Within first-order quasi-harmonic phonons in HSE06 (with r2SCAN's k-mesh correction), orthorhombic GaSiPN<sub>4</sub> (I2<sub>1</sub>2<sub>1</sub>2<sub>1</sub>) is found to have a coefficient of linear thermal expansion α<sub>L</sub> at 300 K, averaged over directions (HSE06 hybrid functional) of 1.9 ppm/°C, an average linear CTE (300–1000 K, HSE06) of 3.4 ppm/°C, a HSE06-calculated mean Grüneisen constant at 300 K of 0.60, a HSE06-calculated thermal pressure slope α<sub>V</sub>·K<sub>T</sub> at 300 K of 1.42 MPa/K, a HSE06-calculated bulk modulus in the Reuss approximation at T = 300 K of 247.8 GPa and a heat capacity at constant pressure at 300 K by HSE06 of 98.7 J/(mol K).
ScRh(BO3)2 (R-3) was studied in first-order quasi-harmonic phonons in HSE06 (with r2SCAN's k-mesh correction), where its coefficient of linear thermal expansion α<sub>L</sub> at 300 K, averaged over directions (HSE06 hybrid functional) equals 4.3 ppm/°C, its average linear CTE (300–1000 K, HSE06) equals 5.7 ppm/°C, its HSE06-calculated mean Grüneisen constant at 300 K equals 0.92, its HSE06-calculated thermal pressure slope α<sub>V</sub>·K<sub>T</sub> at 300 K equals 2.41 MPa/K, its HSE06-calculated bulk modulus in the Reuss approximation at T = 300 K equals 187.3 GPa and its heat capacity at constant pressure at 300 K by HSE06 equals 151 J/(mol K).
Within first-order quasi-harmonic phonons in HSE06 (with r2SCAN's k-mesh correction), cubic Zn<sub>4</sub>P<sub>6</sub>N<sub>12</sub>S (I-43m) is found to have a coefficient of linear thermal expansion α<sub>L</sub> at 300 K, averaged over directions (HSE06 hybrid functional) of 3.2 ppm/°C, an average linear CTE (300–1000 K, HSE06) of 4.5 ppm/°C, a HSE06-calculated mean Grüneisen constant at 300 K of 0.75, a HSE06-calculated thermal pressure slope α<sub>V</sub>·K<sub>T</sub> at 300 K of 1.53 MPa/K, a HSE06-calculated bulk modulus in the Reuss approximation at T = 300 K of 160.8 GPa and a heat capacity at constant pressure at 300 K by HSE06 of 343 J/(mol K).